We ran MACE-MPA-0+D3(BJ) (machine-learned potential) on a free-standing 2D crystal of 2H-gallium(II) sulfide (thickness of 3 layers) and found that its cleavage energy Ecl is 0.33 J/m².
We ran rev-vdW-DF2 on a free-standing 2D crystal of tungstenite (tungsten disulfide) (P63/mmc, No. 194) (1 monolayer) and found that its cleavage energy Ecl is 0.37 J/m².
We ran PET-OMat-S+D3(BJ) (machine-learned potential) on a free-standing 2D crystal of Bi2InSbTe3Se3 (Cm, No. 8) (thickness of 2 layers) and found that its cleavage energy Ecl is 0.40 J/m².
When a sheet of ZnSiCS (R3m) (1 layer) is calculated with PBE+D3(BJ), the cleavage energy Ecl is 0.51 J/m².
We ran PBE+D3(BJ) on a sheet of Bi2Te3 (R-3m) (2 layers) and found that its cleavage energy Ecl is 0.46 J/m².
When a free-standing 2D crystal of beta-magnesium chloride (thickness of 4 layers) is calculated with LDA, the cleavage energy Ecl is 0.17 J/m².
When a free-standing 2D crystal of WSSe (R3m, No. 160) (thickness of 5 layers) is calculated with PET-OMAD-S+D3(BJ) (machine-learned potential), the cleavage energy Ecl is 0.96 J/m².
We ran PBE+D3(BJ) on a free-standing 2D crystal of Sn2PtS4Se2 (C2/m, No. 12) (1 monolayer) and found that its cleavage energy Ecl is 0.37 J/m².
When a free-standing 2D crystal of LaBiO2I2 (P4mm, No. 99) (thickness of 2 layers) is calculated with SevenNet-0+D3(BJ) (machine-learned potential), the cleavage energy Ecl is 0.33 J/m².
We ran LDA on a free-standing 2D crystal of GeSb2SeTe3 (R3m, No. 160) (thickness of 2 layers) and found that its cleavage energy Ecl is 0.35 J/m².
We ran r2SCAN+D3(BJ) on a sheet of vulcanite CuTe (Pmmn) (1 layer) and found that its cleavage energy Ecl is 0.42 J/m².
We ran r2SCAN+rVV10 on a free-standing 2D crystal of CdCl2-type cobalt chloride (R-3m, No. 166) (thickness of 3 layers) and found that its cleavage energy Ecl is 0.23 J/m².
We ran LDA on a free-standing 2D crystal of bismuth telluroiodide (P3m1, No. 156) (1 monolayer) and found that its cleavage energy Ecl is 0.20 J/m².
When a sheet of Sb4SSe2Te3 (Cm) (1 layer) is calculated with PBE+D3(BJ), the cleavage energy Ecl is 0.44 J/m².
When a free-standing 2D crystal of NbSnS4 (P2/m, No. 10) (thickness of 2 layers) is calculated with PBE+D3(BJ), the cleavage energy Ecl is 0.42 J/m².
When a free-standing 2D crystal of V2MoO8 (Cm, No. 8) (thickness of 2 layers) is calculated with rVV10, the cleavage energy Ecl is 0.51 J/m².
We ran rev-vdW-DF2 on a sheet of orthorhombic GeS (Pnma) (2 layers) and found that its cleavage energy Ecl is 0.49 J/m².
We ran PBE+D3(BJ) on a sheet of Sn2SSe3 (Pm) (3 layers) and found that its cleavage energy Ecl is 0.36 J/m².
We ran PBE+D3(BJ) on a free-standing 2D crystal of BiSbSeTe2 (P2/m, No. 10) (1 monolayer) and found that its cleavage energy Ecl is 0.43 J/m².
We ran PBE+D3(BJ) on a free-standing 2D crystal of CuSbPCl (P3m1, No. 156) (thickness of 2 layers) and found that its cleavage energy Ecl is 0.81 J/m².
We ran PET-OMAD-S+D3(BJ) (machine-learned potential) on a free-standing 2D crystal of W2MoS6 (Cm, No. 8) (1 monolayer) and found that its cleavage energy Ecl is 0.90 J/m².
We ran rev-vdW-DF2 on a free-standing 2D crystal of HfSTe (P3m1, No. 156) (1 monolayer) and found that its cleavage energy Ecl is 0.39 J/m².
We ran Vashishta (force field) on a free-standing 2D crystal of indium phosphide (P4/nmm, No. 129) (1 monolayer) (remark: doubtful: it includes the strain energy of another functional's geometry) and found that its cleavage energy Ecl is 1.61 J/m².
We ran MACE-MPA-0+D3(BJ) (machine-learned potential) on a free-standing 2D crystal of PtSiSe2TeS (Cm, No. 8) (1 monolayer) and found that its cleavage energy Ecl is 0.48 J/m².
When a free-standing 2D crystal of SiMoN2H4 (Amm2, No. 38) (thickness of 2 layers) is calculated with rev-vdW-DF2, the cleavage energy Ecl is 0.25 J/m².
We ran rVV10 on a free-standing 2D crystal of Ge2Sb4SeTe7 (Cm, No. 8) (thickness of 2 layers) and found that its cleavage energy Ecl is 0.46 J/m².
When a free-standing 2D crystal of Hf3S5Se (R3, No. 146) (thickness of 2 layers) is calculated with PBE+D3(BJ), the cleavage energy Ecl is 0.42 J/m².
We ran PBE+D3(BJ) on a free-standing 2D crystal of Sb2SeTe2 (R-3m, No. 166) (thickness of 2 layers) and found that its cleavage energy Ecl is 0.43 J/m².
We ran PBE+D3(BJ) on a free-standing 2D crystal of β-gallium selenide (thickness of 3 layers) and found that its cleavage energy Ecl is 0.31 J/m².
When a free-standing 2D crystal of sodium tetrachlorobismuthate (C2/m, No. 12) (1 monolayer) is calculated with LDA, the cleavage energy Ecl is 0.22 J/m².
When a free-standing 2D crystal of ordered InSe0.5S0.5 (Cm, No. 8) (thickness of 3 layers) is calculated with PET-MAD-S 1.6+D3(BJ) (machine-learned potential), the cleavage energy Ecl is 0.50 J/m².
When a free-standing 2D crystal of VSnS4 (P2/m, No. 10) (1 monolayer) is calculated with PBE+D3(BJ), the cleavage energy Ecl is 0.45 J/m².